{"formula": "rhombohedral PbSnPSb", "sg": "R3m", "xc": "PBE+D3(BJ)", "volume of the conventional unit cell (hexagonal axes) [Å³]": 431.1, "number of atoms in the cell": 12}
{"formula": "trigonal calcium iridium rhodium oxide (CaIrRhO6)", "sg": "P312", "xc": "MACE-MPA-0 (machine-learned potential)", "unit-cell volume (Z = 1) [Å³]": 120.9, "volume per atom [Å³]": 13.43}
{"formula": "NiCr2O4", "sg": "P43212", "xc": "r²SCAN+U", "unit cell volume (Z = 8) [Å³]": 576.2}
{"formula": "cubic strontium tin bismuth oxide (Sr2SnBiO6)", "sg": "Fm-3m", "xc": "GGA-PBEsol", "volume of the conventional unit cell [Å³]": 588.5, "number of atoms in the cell": 40}